Simulation summary

* rhombohedral Cs8AuTl6In5 (#148): r2SCAN+rVV10 unit cell volume (hexagonal axes, 120 atoms) 5168 Å³, volume per atom 43.07 Å³
* tetragonal MgSc2Hf (#123): HSE06 hybrid DFT unit cell volume 94.48 Å³, number of atoms in the cell 4
* rhombohedral IrRh2CoAl4 (#166): DFT (PBEsol) unit cell volume (hexagonal axes, 24 atoms) 306.7 Å³
* cubic LaYCu2 (#225): DFT (PBEsol) unit cell volume 347.8 Å³, number of formula units Z 4
* cubic ZrPtNiCd (#216): MACE-MPA-0 (machine-learned potential) unit cell volume 275.3 Å³, number of atoms in the cell 16, volume per atom 17.21 Å³
* VO2F·H2O (Pc): r2SCAN+rVV10 unit cell volume (Z = 2) 128.0 Å³
* monoclinic Te (#12): WC (remark: doubtful: it relaxed to a cell whose proportions differ from the given one's by over 8%) unit cell volume (6 atoms) 190.5 Å³
* LaReBeB3 (Cmmm): r2SCAN meta-GGA unit cell volume (24 atoms) 288.2 Å³
* monoclinic GeIr2O7 (#14): r2SCAN+rVV10 unit cell volume (Z = 8) 807.2 Å³, volume per atom 10.09 Å³
* orthorhombic SiO2 (#33): non-SCC DFTB (tight binding) unit cell volume 167.2 Å³, number of formula units Z 4
* monoclinic HfTiW2O8 (#8): r2SCAN meta-GGA unit cell volume (24 atoms) 309.3 Å³, volume per atom 12.89 Å³
* orthorhombic AuCuSn8 (#21): MACE-MPA-0 (machine-learned potential) unit cell volume (20 atoms) 508.5 Å³
* hexagonal Ta4GaGeC2 (#187): r2SCAN+D3(BJ)-ATM+SOC unit cell volume (8 atoms) 112.4 Å³
* hexagonal GaN (#187): GFN1-xTB (tight binding) unit cell volume (Z = 1) 23.37 Å³, volume per atom 11.68 Å³
* monoclinic Y2Pt6Si (#12): PET-MAD-S 1.6 (machine-learned potential) unit cell volume 319.2 Å³, number of formula units Z 2, volume per atom 17.73 Å³
* Sr2CaO3 (P-3m1): HSE06 hybrid DFT unit cell volume (Z = 1) 95.88 Å³